Computed values

## AlAuSe4Zn2 [I-42m], carriers: electrons
a thermal average over PBEsol's bands (fitted to HSE06's) results
HSE06 conductivity effective mass of electrons: 0.138 m0